First-principles data

orthorhombic Y<sub>6</sub>Mg<sub>5</sub>Au (space group Cmmm); DFT-r2SCAN; mean Y Bader volume: 22.0 Å³; mean Mg Bader volume: 29.4 Å³; mean Au Bader volume: 41.9 Å³
orthorhombic Sr<sub>3</sub>Pt<sub>2</sub>Si<sub>2</sub> (space group Immm); DFT-r2SCAN; mean Sr Bader volume: 20.6 Å³; mean Pt Bader volume: 38.5 Å³; mean Si Bader volume: 20.9 Å³